r²SCAN gives trigonal GdO2SY in P3m1, no. 156 a Curie-Weiss temperature θCW of -15 K.